Computed values

monoclinic PbAs2Te4 (C2/m, #12)
functional: r2SCAN+rVV10
unit cell volume: 1776 Å³
number of formula units Z: 8

orthorhombic TlAlPAs (Pmm2, #25)
functional: MS1
unit cell volume (Z = 2): 201.5 Å³

monoclinic ZrS2 (C2/m, #12)
functional: PBEsol
unit cell volume: 398.6 Å³
number of formula units Z: 6

α-WB (I41/amd)
functional: PBEsol
unit cell volume (16 atoms): 164.5 Å³
volume per atom: 10.28 Å³

hexagonal AuRhO2 (P63/mmc, #194)
functional: PBEsol
unit cell volume: 99.98 Å³
number of atoms in the cell: 8
volume per atom: 12.50 Å³

rhombohedral AgNbO3 (R-3, #148)
functional: r2SCAN
unit cell volume (hexagonal axes, Z = 6): 405.0 Å³

wurtzite-stannite Cu2HgGeS4 (Pmn21)
functional: r2SCAN+rVV10
unit cell volume: 313.9 Å³
number of atoms in the cell: 16

CaMgV4O10 (Amm2)
functional: Hartree-Fock
unit cell volume (Z = 2): 435.9 Å³
volume per atom: 13.62 Å³